formula  symmetry  case  theory  remark  result
monoclinic ZrLi2O3  C2/c  -  a photodiode's simulation (drift-diffusion, with HSE06's gap and AMSET on r²SCAN's bands)  -  photodiode cut-off frequency 2.82 GHz; product of 3 dB bandwidth and QE 2.82 GHz; saturation photocurrent per unit area 629.3 A/cm²; quantum efficiency η at λ = 193 nm 100 %
SiAs3  R-3m  wavelength: 850, thickness: 600, diameter: 5, bias: 1.2, gap: HSE06, bands: hse06  a photodiode's simulation (drift-diffusion, with HSE06's gap and carriers and r²SCAN's spectrum)  -  photodiode cut-off frequency 23.24 GHz; quantum efficiency η at λ = 850 nm 9 %; product of 3 dB bandwidth and QE 2.05 GHz; saturation photocurrent per unit area 4470.1 A/cm²
monoclinic SnMgLa2O6  P21/c  -  a photodiode's simulation (drift-diffusion, with HSE06's gap and AMSET on r²SCAN's bands)  for evenly absorbed light, since the calculation absorbs none  photodiode cut-off frequency 2.6929 GHz; saturation photocurrent per unit area 1754.7 A/cm²
triclinic HgAg2SiTe3Se  P1  wavelength: 940, thickness: 600, diameter: 5, bias: 1.2, gap: HSE06, bands: hse06  a photodiode's simulation (drift-diffusion, with HSE06's gap and carriers and r²SCAN+rVV10's spectrum)  for evenly absorbed light, since the calculation absorbs none  photodiode cut-off frequency 12.21 GHz; saturation photocurrent per unit area 4595.3 A/cm²
trechmannite (AgAsS2)  -  -  a photodiode's simulation (drift-diffusion, with HSE06's gap and AMSET on r²SCAN's bands)  for evenly absorbed light, since the calculation absorbs none  photodiode cut-off frequency 0.58 GHz; saturation photocurrent per unit area 126.9 A/cm²
ZrGeTe4  Cmc21  -  a photodiode's simulation (drift-diffusion, with HSE06's gap and AMSET on r²SCAN's bands)  -  photodiode cut-off frequency 4.43 GHz; product of 3 dB bandwidth and QE 4.43 GHz; saturation photocurrent per unit area 293.7 A/cm²; quantum efficiency η at λ = 780 nm 100 %